With rev-vdW-DF2, we obtain for InLiO (space group Pma2) a unit cell volume (Z = 4) of 190.0 Å³. Calculations on monoclinic titanium orthosilicate (space group P2) with rigid-ion Morse (force field) yield a unit cell volume of 279.8 Å³ and a number of atoms in the cell of 18. Calculations on rhombohedral FeCuBi2O6 (space group R3) with PET-OMat-S (machine-learned potential) (remark: not the ground state) yield a unit cell volume (hexagonal axes, 30 atoms) of 374.4 Å³. Calculations on tetragonal trisilicon tetranitride (space group I-42m) with r2SCAN+rVV10 yield a unit cell volume of 140.7 Å³ and a number of formula units Z of 2. With r2SCAN meta-GGA, we obtain for Pd3Ga7 (space group Im-3m) a unit cell volume of 676.8 Å³, a number of formula units Z of 4 and a volume per atom of 16.92 Å³. Calculations on cubic trisodium antimonide with MACE-MPA-0 (machine-learned potential) yield a unit cell volume of 420.0 Å³, a number of formula units Z of 4 and a volume per atom of 26.25 Å³. Calculations on rhombohedral Nb3Mo3SnGe (space group R3) with PET-MAD-S 1.6 (machine-learned potential) yield a unit cell volume (hexagonal axes, Z = 3) of 400.9 Å³. With TPSS, we obtain for rock-salt ZnO (space group Fm-3m) a unit cell volume of 79.22 Å³ and a number of atoms in the cell of 8. With PET-OMat-S (machine-learned potential), we obtain for orthorhombic YHf2Ir2 (space group Fmmm) a unit cell volume (20 atoms) of 437.5 Å³. Calculations on BaV3(PO4)2F2 (space group C2) with r2SCAN+U yield a unit cell volume (Z = 2) of 403.5 Å³ and a volume per atom of 12.61 Å³. Calculations on CdHgSSe (space group P3m1) with DFT-LDA yield a unit cell volume of 103.3 Å³, a number of formula units Z of 1 and a volume per atom of 25.82 Å³. Calculations on tetragonal YAl11 (space group I41/amd) with r2SCAN meta-GGA yield a unit cell volume of 848.6 Å³ and a number of atoms in the cell of 48. Calculations on trigonal PtRh (space group P-3m1) with PET-MAD-S 1.6 (machine-learned potential) yield a unit cell volume (Z = 2) of 58.83 Å³ and a volume per atom of 14.71 Å³. With PET-OMat-S (machine-learned potential), we obtain for monoclinic InGa3As3Bi (space group Cm) a unit cell volume (16 atoms) of 437.5 Å³. With DFT-LDA, we obtain for rhombohedral As3P (space group R-3m) a unit cell volume (hexagonal axes) of 466.2 Å³ and a number of atoms in the cell of 24. With r2SCAN meta-GGA, we obtain for tetragonal sodium tetrafluoroaurate(III) (space group I4/mcm) a unit cell volume (Z = 4) of 328.8 Å³ and a volume per atom of 13.70 Å³. With r2SCAN+rVV10, we obtain for monoclinic Cu4Al4Si7Se18 (space group C2) a unit cell volume of 1561 Å³ and a number of formula units Z of 2. With r2SCAN meta-GGA, we obtain for CaPtSi3 (space group I4mm) a unit cell volume of 175.8 Å³ and a number of formula units Z of 2. With r2SCAN meta-GGA, we obtain for orthorhombic Sr3Ag4Sn4 (space group Immm) a unit cell volume of 610.5 Å³, a number of atoms in the cell of 22 and a volume per atom of 27.75 Å³. Calculations on monoclinic Sc2Mo4Cu3C3 (space group C2/c) with r2SCAN meta-GGA yield a unit cell volume (Z = 4) of 642.2 Å³. With DFT (PBE), we obtain for rhombohedral CdAg4Sb2 (space group R-3m) a unit cell volume (hexagonal axes) of 467.3 Å³, a number of atoms in the cell of 21 and a volume per atom of 22.25 Å³. With DFT (PBE), we obtain for tetragonal HfNiGe (space group P4/nmm) a unit cell volume (6 atoms) of 94.16 Å³. With r2SCAN meta-GGA, we obtain for orthorhombic DyAuIn2 (space group Cmcm) a unit cell volume (Z = 4) of 363.8 Å³ and a volume per atom of 22.74 Å³. Calculations on tetragonal MoV4 (space group I4/m) with MACE-MPA-0 (machine-learned potential) yield a unit cell volume (Z = 2) of 138.8 Å³.